DFT results

| crystal | method | volume at 300 K with vibrations by a learned potential [Å³ per atom] |
|---|---|---|
| L21 ScAu₂Al | a learned potential, at 300 K with vibrations, on a structure that the potential relaxed and DFT didn't | 17.40 |